DFT results

[r2SCAN+rVV10] AgAuSe (Cc, No. 9): electric field gradient Vzz at Ag = -11.0 ×10²¹ V/m², asymmetry parameter of the electric field gradient at Ag = 0.56, electric field gradient Vzz at Se = -11.8 ×10²¹ V/m², asymmetry parameter of the electric field gradient at Se = 0.29
[r²SCAN] KPmO2 (R-3m, No. 166): energy separation ΔE to the next valence band = 0.00 eV
[time-dependent r2SCAN] TiWC2 (R-3m, No. 166): main EELS peak energy (TDDFT) = 25.7 eV
[r2SCAN+rVV10] RbTlMgCl6 (P312, No. 149): formation energy relative to the convex hull = 16 meV/atom, cohesion energy = 3.12 eV/atom, crystal density = 3.23 g/cm³, formation energy per atom including spin-orbit coupling = -1.681 eV/atom
[r2SCAN+U] PbFe2PaO8 (I-4m2): saturation magnetization = 0.011 T, spin polarization at the Fermi level = 4 %
[r2SCAN+rVV10] a-Ta0.88Ba0.12O2.32 (remark: a learned potential made the glass): mass per unit volume = 7.391 g/cm³, Young's modulus E = 80.712 GPa, ⟨CN_cation⟩ = 5.972, average bond distance = 2.102 Å, formation energy per atom (E_form) = -3.072 eV/atom
[r2SCAN + SOC] WCo7 (Fm-3m, No. 225): mL(W) with spins along the a direction = 0.020 μB
[r2SCAN+rVV10] palladium(001)/calcium oxide (001) (remark: this method failed a lab check: a work of adhesion's change between two substrates): interfacial work of separation = 1.21 J m⁻², adhesion work (no more than twice the surface energy of the metal) = 1.21 J m⁻², contact angle θ = 115 °
[anisotropic Eliashberg theory in r2SCAN] Mo3S4 (R-3, No. 148): Tc (anisotropic Eliashberg, r2SCAN, any SOC correction included) = 16.2 K
[r²SCAN] La2MgCo2 (Cmmm): V/N = 25 Å³/atom
[r2SCAN+rVV10] MgCdIn4Se8 (R3m, No. 160): formation energy relative to the convex hull = 13 meV/atom, cohesion energy = 3.33 eV/atom, crystal density = 5.62 g/cm³
[r²SCAN] Sc5SbSe4 (Immm, No. 71): reflectivity at 450 nm = 25 %, reflectivity at 550 nm = 21 %, reflectivity at 633 nm = 25 %, reflectivity at 650 nm = 27 %
[r2SCAN + SOC] SrCaGa4O8 (Imm2, No. 44): valence-band spin-splitting energy = 5 meV, conduction-band spin splitting = 0.00 meV
[r²SCAN] Mn2CoPo3 (Cmc21, No. 36): formation energy per atom = 0.0 eV/atom
[r2SCAN+rVV10] PbSc2Te4 (Cmcm, No. 63): formation energy per atom = -1.1 eV/atom
[r2SCAN+rVV10] PtAg2 (C2/m): formation energy per atom = 0.0 eV/atom
[HSE06] Ca2Pd3AgSb4 (C222), Li substituting for Pd (5-fold site), 1 in 9: DOS near EF (about ±0.4 eV) = 0.339 states/eV per atom
[r²SCAN] Ti4GaP (P4/mcc, No. 124): theoretical Eg = 0.0 eV
[r²SCAN] PtSnS (Pca21): incompressibility = 126 GPa
[HSE06 + SOC] ScIrSi (Pnma): Seebeck coefficient S of the undoped material at 300 K = 11 μV K⁻¹, Seebeck coefficient S of the undoped material at 600 K = 9 μV K⁻¹, Seebeck coefficient S of the undoped material at 900 K = 2 μV K⁻¹
[LDA] Co2PtPd (P4/nmm): V/N = 12 Å³/atom
[HSE06] InAl2B2N5 (Imm2, No. 44), [001] axis strained uniaxially by +1.5%: theoretical minimum vertical band gap = 3.476 eV, E(ε) − E(0) = 2.355 meV/atom, uniaxial stress (tension positive) = 5.586 GPa
[r²SCAN] La2CoPtGe4 (Amm2, No. 38): La 5d electron count per atom (filled states) = 2.2, occupied La 5d band center relative to the Fermi level = -2.72 eV, La 4f electron count per atom (filled states) = 0.2, occupied La 4f band center relative to the Fermi level = -1.83 eV, Co 3d electron count per atom (filled states) = 7.9, occupied Co 3d band center relative to the Fermi level = -1.78 eV
[r2SCAN+rVV10 shifted to the HSE06 gap] HgOsCl6 (C2/c, No. 15): RI at 589 nm (along b) = 2.14, refractive index at 589 nm for light polarized at 18° to a = 2.37, refractive index n for 589 nm light polarised at 38° to the c axis = 2.57